{"formula": "Na2Pa2USe6", "sg": "C2/m", "xc": "r²SCAN+rVV10", "formation energy [eV/atom]": -1.53}
{"formula": "Na4LiPa3Te8", "sg": "R-3m", "xc": "r²SCAN+rVV10", "formation energy [eV/atom]": -1.11}